First-principles data

Compound  System  Theory  Remark  q_max (most positive stable charge) [e]
cubic O3Y2  (Ge_Y + O_i) complex  HSE  the host may rearrange around Ge_Y–O_i(+3); shallow levels aren't counted  3